Calculated properties

compound  symmetry  method  result
SbPo  Fm-3m  r2SCAN+rVV10  formation energy from the elements 0.1 eV per atom
Na$_4$CdO$_3$  Imm2, #44  r2SCAN, with polar phonons by Feynman's polaron  large-polaron mass m$_{pol}$ (electrons) 0.503 m_e